| Formula | Symmetry | Method | Result |
|---|---|---|---|
| orthorhombic LaRuGa4 | Pmma, No. 51 | r2SCAN meta-GGA | resistivity times mean free path along worst axis 26.5 ×10⁻¹⁶ Ω m² |
| monoclinic Zr2V4Si3C3 | C2/c, No. 15 | r2SCAN meta-GGA | resistivity times mean free path along worst axis 29.3 ×10⁻¹⁶ Ω m² |
| tetragonal SrRhPdAs2 | I-4m2, No. 119 | r2SCAN meta-GGA | resistivity times mean free path along worst axis 16.2 ×10⁻¹⁶ Ω m² |
| hexagonal HfZrNi4In2 | P-6m2, No. 187 | r2SCAN meta-GGA | resistivity times mean free path along worst axis 13.9 ×10⁻¹⁶ Ω m² |
| orthorhombic Ba2MgAlSi2 | Ibam, No. 72 | r2SCAN meta-GGA | resistivity times mean free path along worst axis 45.9 ×10⁻¹⁶ Ω m²; spin polarisation of current 16 % |
| orthorhombic NiPt2 | Pnma, No. 62 | r2SCAN meta-GGA | resistivity times mean free path along worst axis 11.6 ×10⁻¹⁶ Ω m²; spin polarisation of current 17 % |
| orthorhombic La6MgCo2 | Immm, No. 71 | r2SCAN meta-GGA | resistivity times mean free path along worst axis 33.1 ×10⁻¹⁶ Ω m² |
| In2Ga4Sn | Cmmm | r2SCAN meta-GGA | resistivity times mean free path along worst axis 11.0 ×10⁻¹⁶ Ω m² |